1. MgBe2N2(0001) (P-3m1)/ZnGeO3(0001) (R-3): r²SCAN+rVV10 ideal work of separation 1.53 J m-2, shortest nearest-neighbor distance across the interface 1.98 angstrom, interfacial dipole energy 0.657 eV
2. bilayer of Ta2Pd3Te5: r²SCAN+rVV10 (remark: this method failed a lab check: work of separation) W_sep 0.353 J m-2
3. RuO2(100) (P4_2/mnm)/ZrC(100) (Fm-3m): r²SCAN+rVV10 ideal work of separation 1.70 J m-2, shortest nearest-neighbor distance across the interface 1.44 angstrom, contact potential difference 1.78 eV
4. P-4m2 AlInP2(112) [zincblende (110)] on P42/mnm SnO2(100): r²SCAN+rVV10 ideal work of separation 1.26 J m-2, shortest nearest-neighbor distance across the interface 1.68 angstrom, interfacial dipole energy -0.552 eV